HSE06 run on Se substituting for Si at the MoSi2(110)/Si(001) interface, 1.12 × 10¹⁴ atoms per square centimeter (remark: an idealized interface; the same calculation in r2SCAN failed its lab check) finished: change in n-type Schottky barrier height (doped − undoped) = -0.45 eV
r²SCAN run on S substituting for Si at the C49-TiSi2(010)/Si(001) interface, 0.84 × 10¹⁴ atoms per square centimeter (remark: a nearly equal site gives another shift; an idealized interface; this method failed its lab check) finished: change in n-type Schottky barrier height (doped − undoped) = 0.01 eV